DFT results

La6InN3 (Amm2); GGA-PBE; volume of the conventional unit cell: 991.2 Å³; number of atoms in the cell: 40
ZrNbN2 (Pmmn); r²SCAN; volume of the conventional unit cell (8 atoms): 91.05 Å³
spinel mercury chromium sulfide; PBE+D3 (remark: D3 may have made this false); volume of the conventional unit cell: 1063 Å³; number of formula units Z: 8; volume per atom: 18.99 Å³
Fe5Ga2Al (I4/mmm); r²SCAN; volume of the conventional unit cell: 201.3 Å³; number of atoms in the cell: 16; volume per atom: 12.58 Å³
AlS2 (P-1); HSE06+D3; volume of the conventional unit cell (Z = 2): 140.0 Å³
In5Al3N8 (P3m1); r²SCAN; volume of the conventional unit cell: 217.8 Å³; number of atoms in the cell: 16; volume per atom: 13.62 Å³
Tl2AlSe2Br (Cmme); HSE06+D3; volume of the conventional unit cell: 721.2 Å³; number of formula units Z: 4
NiGa2Se4 (I-42m); PET-OMat-S (machine-learned potential); volume of the conventional unit cell (14 atoms): 338.7 Å³
TiRu2PtAl2 (Cmmm); r²SCAN+rVV10; volume of the conventional unit cell: 165.9 Å³; number of formula units Z: 2; volume per atom: 13.83 Å³
SbInF6 (R-3); LDA (remark: doubtful: it relaxed to a cell whose proportions differ from the given one's by over 8%); volume of the conventional unit cell (hexagonal axes, Z = 3): 332.0 Å³
TbSF (P4/nmm); GGA-PBEsol; volume of the conventional unit cell (Z = 2): 95.97 Å³; volume per atom: 15.99 Å³
HgIn2SeTe3 (P1); vdW-DF-cx; volume of the conventional unit cell: 234.8 Å³; number of atoms in the cell: 7
CrB-type yttrium monosilicide; GGA-PBEsol; volume of the conventional unit cell (Z = 4): 168.5 Å³
Ba2TiPbO6 (Amm2); SevenNet-l3i5 (machine-learned potential); volume of the conventional unit cell: 305.3 Å³; number of formula units Z: 2
BaSrZrSnO6 (F-43m); GGA-PBE; volume of the conventional unit cell: 586.9 Å³; number of atoms in the cell: 40
tungsten trisulfide (Pm-3m); GFN1-xTB (tight binding); volume of the conventional unit cell: 101.7 Å³; number of atoms in the cell: 4